First-principles data

zirconium pentatelluride (ZrTe5) (space group Cm) | HSE06 + spin-orbit coupling | undoped Seebeck coefficient (best conducting, 300 K): 47 μV/K | undoped Seebeck coefficient (best conducting, 600 K): 54 μV/K | undoped Seebeck coefficient (best conducting, 900 K): 41 μV/K | undoped Seebeck coefficient (second, 300 K): 147 μV/K | undoped Seebeck coefficient (second, 600 K): 33 μV/K | undoped Seebeck coefficient (second, 900 K): 20 μV/K
SnSe3 (space group P2_1/m) | HSE06 + spin-orbit coupling | undoped Seebeck coefficient (third, 300 K): 8 μV/K | undoped Seebeck coefficient (third, 900 K): -19 μV/K
Y2SnSe4 (space group C2/m) | r²SCAN + spin-orbit coupling (remark: The undoped crystal's own electrons and holes change the coefficient by 10 μV/K or more up to 10¹⁸ per cm³ at 900 K, and the second set's often at heavier doping and lower temperature too. Those values hang on the gap, and on giving electrons and holes the same relaxation time. r2SCAN usually makes a gap too narrow. HSE06 gives these bands a gap of 1.20 eV) | undoped Seebeck coefficient (best conducting, 600 K): -67 μV/K | undoped Seebeck coefficient (best conducting, 900 K): -75 μV/K | undoped Seebeck coefficient (second, 600 K): -230 μV/K | undoped Seebeck coefficient (second, 900 K): -133 μV/K | undoped Seebeck coefficient (third, 600 K): -140 μV/K | undoped Seebeck coefficient (third, 900 K): -137 μV/K
Sc2Te3 (space group P-31c) | r²SCAN + spin-orbit coupling (remark: The undoped crystal's own electrons and holes change the coefficient by 10 μV/K or more up to 10¹⁸ per cm³ at 300 K, up to 10¹⁹ at 600 K and up to 10²⁰ at 900 K, and the second set's often at heavier doping and lower temperature too. Those values hang on the gap, and on giving electrons and holes the same relaxation time. r2SCAN usually makes a gap too narrow. HSE06 gives these bands a gap of 0.54 eV) | undoped Seebeck coefficient (300 K): 209 μV/K | undoped Seebeck coefficient (600 K): 135 μV/K | undoped Seebeck coefficient (900 K): 115 μV/K
PtSeS (space group P3m1) | HSE06 + spin-orbit coupling | undoped Seebeck coefficient (a, 300 K): -644 μV/K | undoped Seebeck coefficient (a, 600 K): -330 μV/K | undoped Seebeck coefficient (a, 900 K): -216 μV/K | undoped Seebeck coefficient (c, 300 K): -5 μV/K | undoped Seebeck coefficient (c, 600 K): -53 μV/K | undoped Seebeck coefficient (c, 900 K): -69 μV/K
Ba4Bi2O (space group P21/m) | r²SCAN + spin-orbit coupling (remark: The undoped crystal's own electrons and holes change the coefficient by 10 μV/K or more up to 10¹⁸ per cm³ at 600 K and up to 10¹⁹ at 900 K, and the second set's often at heavier doping and lower temperature too. Those values hang on the gap, and on giving electrons and holes the same relaxation time. r2SCAN usually makes a gap too narrow. HSE06 gives these bands a gap of 0.61 eV) | undoped Seebeck coefficient (300 K): -273 μV/K | undoped Seebeck coefficient (600 K): -135 μV/K | undoped Seebeck coefficient (900 K): -95 μV/K
Sc3IrC4 (space group Immm) | r²SCAN + spin-orbit coupling (remark: The undoped crystal's own electrons and holes change the coefficient by 10 μV/K or more up to 10²¹ per cm³ at 300 K, up to 10²¹ at 600 K and up to 10²¹ at 900 K, and the second set's often at heavier doping and lower temperature too. Those values hang on the overlap, and on giving electrons and holes the same relaxation time. r2SCAN can close a real gap) | undoped Seebeck coefficient (a, 300 K): 3 μV/K | undoped Seebeck coefficient (a, 600 K): 5 μV/K | undoped Seebeck coefficient (a, 900 K): 7 μV/K | undoped Seebeck coefficient (b, 300 K): 12 μV/K | undoped Seebeck coefficient (b, 600 K): 23 μV/K | undoped Seebeck coefficient (b, 900 K): 31 μV/K
PtCr2O8 (space group C2/m) | r²SCAN + spin-orbit coupling (remark: The undoped crystal's own electrons and holes change the coefficient by 10 μV/K or more up to 10¹⁹ per cm³ at 900 K, and the second set's often at heavier doping and lower temperature too. Those values, of which some even have their sign reversed, hang on the gap, and on giving electrons and holes the same relaxation time. r2SCAN usually makes a gap too narrow. HSE06 gives these bands a gap of 2.12 eV) | undoped Seebeck coefficient (best conducting, 600 K): -108 μV/K | undoped Seebeck coefficient (best conducting, 900 K): -94 μV/K | undoped Seebeck coefficient (second, 600 K): -956 μV/K | undoped Seebeck coefficient (second, 900 K): -673 μV/K | undoped Seebeck coefficient (third, 600 K): 165 μV/K | undoped Seebeck coefficient (third, 900 K): 143 μV/K
Ag2In2TeS3 (space group C2) | HSE06 + spin-orbit coupling | undoped Seebeck coefficient (900 K): -597 μV/K
molybdenum sulfide selenide (MoSeS) (space group P-6m2) | HSE06 + spin-orbit coupling | undoped Seebeck coefficient (600 K): -206 μV/K | undoped Seebeck coefficient (900 K): -145 μV/K
Ca3SnF2 (space group Cmcm) | HSE06 + spin-orbit coupling | undoped Seebeck coefficient (900 K): -522 μV/K
Mg2Pt3O8 (space group C2/m) | r²SCAN + spin-orbit coupling | undoped Seebeck coefficient (best conducting, 900 K): -563 μV/K | undoped Seebeck coefficient (second, 900 K): -194 μV/K | undoped Seebeck coefficient (third, 900 K): -168 μV/K
Ga2SeS2 (space group Imm2) | HSE06 + spin-orbit coupling | undoped Seebeck coefficient (a, 900 K): -117 μV/K | undoped Seebeck coefficient (b, 900 K): -878 μV/K | undoped Seebeck coefficient (c, 900 K): -903 μV/K
CdGaON (space group Pca21) | HSE06 + spin-orbit coupling | undoped Seebeck coefficient (a, 900 K): -642 μV/K | undoped Seebeck coefficient (b, 900 K): -904 μV/K | undoped Seebeck coefficient (c, 900 K): -542 μV/K
BaMg4Si3 (space group P4/mmm) | HSE06 + spin-orbit coupling | undoped Seebeck coefficient (a, 300 K): 22 μV/K | undoped Seebeck coefficient (a, 600 K): 32 μV/K | undoped Seebeck coefficient (a, 900 K): 34 μV/K | undoped Seebeck coefficient (c, 300 K): 78 μV/K | undoped Seebeck coefficient (c, 600 K): 101 μV/K | undoped Seebeck coefficient (c, 900 K): 98 μV/K
Ba2GeAs2 (space group P2_1/c) | r²SCAN + spin-orbit coupling (remark: The undoped crystal's own electrons and holes change the coefficient by 10 μV/K or more up to 10¹⁸ per cm³ at 600 K and up to 10¹⁹ at 900 K, and the second set's often at heavier doping and lower temperature too. Those values, of which some even have their sign reversed, hang on the gap, and on giving electrons and holes the same relaxation time. r2SCAN usually makes a gap too narrow. HSE06 gives these bands a gap of 0.91 eV) | undoped Seebeck coefficient (600 K): -230 μV/K | undoped Seebeck coefficient (900 K): -195 μV/K